DFT results

- WCrMn (Imma): r²SCAN compression modulus 233 GPa